Crystal	Space group	Method	Short-range HFX fraction αSR (tuned) [%]	Spread Ω of the Wannier function used in the optimal tuning [Å²]
rhombohedral Ca3GeN3	#148	an optimally tuned hybrid (PBE-based)	16.4	1.99